Simulation summary

- PbZn₃S₄ (space group P4̄3m): optB88-vdW volume of the conventional unit cell (Z = 1) 190.9 Å³
- Cs₂Li₃InS₄ (space group I4̄2d): r²SCAN cell volume V (Z = 4) 1005 Å³
- CaPbTi₂O₆ (space group I4̄2m): GGA-PBEsol unit cell volume (20 atoms) 231.9 Å³
- TaNbSiGe (space group Pmm2): PET-OMAD-S (machine-learned potential) unit cell volume (8 atoms) 129.1 Å³, volume per atom 16.14 Å³
- Sn₂GeSiO₈ (space group Pm): SevenNet-0 (machine-learned potential) unit cell volume (12 atoms) 128.3 Å³, volume per atom 10.69 Å³
- WMoRu₄Ir₂ (space group Amm2): PET-OMAD-S (machine-learned potential) unit cell volume 223.2 Å³, number of atoms in the cell 16
- Mn4FeS5 (space group P4/nmm): r²SCAN conventional cell volume 347.6 Å³, number of atoms in the cell 20, volume per atom 17.38 Å³
- Y₄InN₃ (space group P6₃/mmc): r²SCAN volume of the conventional unit cell 285.9 Å³, number of atoms in the cell 16
- CaZr₂CN₂ (space group P3̄m1): r²SCAN volume of the conventional unit cell 79.44 Å³, number of formula units Z 1, volume per atom 13.24 Å³
- SnSi3O8 (space group Immm): LAK unit cell volume (24 atoms) 215.3 Å³
- LaZn5 (space group F-43m): BEEF-vdW cell volume V 477.5 Å³, number of atoms in the cell 24
- Ca₄Cu₃AuGa₂ (space group Cm): PET-MAD-S 1.6 (machine-learned potential) cell volume 422.9 Å³, number of formula units Z 2
- GdPd (space group Pm3̄m): r²SCAN unit cell volume 43.86 Å³, number of atoms in the cell 2
- Ag₂GeSTe₂ (space group P3m1): PET-OMat-S (machine-learned potential) unit cell volume (6 atoms) 139.0 Å³
- Na₂Hg₂CaBi₂ (space group R3̄m): GGA-PBEsol volume of the conventional unit cell (hexagonal axes, 21 atoms) 614.9 Å³, volume per atom 29.28 Å³
- Sr₄OF₆ (space group P4₂/nmc): r²SCAN volume of the conventional unit cell (22 atoms) 386.1 Å³
- GaAl2N2P (space group Cm): GGA-PBEsol cell volume 163.4 Å³, number of atoms in the cell 12
- BGa2Al3Sb6 (space group Cm): PET-OMAD-S (machine-learned potential) volume of the conventional unit cell 640.6 Å³, number of atoms in the cell 24
- Pt₅NiPd₄ (space group P4/mmm): PET-OMat-S (machine-learned potential) volume of the unit cell 149.7 Å³, number of formula units Z 1, volume per atom 14.97 Å³
- SrZnGa₂S₅ (space group Pna2₁): r²SCAN volume of the unit cell 830.5 Å³, number of formula units Z 4
- KSrPdSb (space group Ama2): r²SCAN unit cell volume 480.3 Å³, number of atoms in the cell 16
- MgPtNpO₆ (space group P3̄1c): r²SCAN conventional cell volume 215.1 Å³, number of atoms in the cell 18, volume per atom 11.95 Å³
- SiSn (space group P3m1): SevenNet-l3i5 (machine-learned potential) unit-cell volume 164.5 Å³, number of atoms in the cell 6
- Zn5SeTe4 (space group Cm): Stillinger-Weber (force field) unit cell volume (20 atoms) 543.7 Å³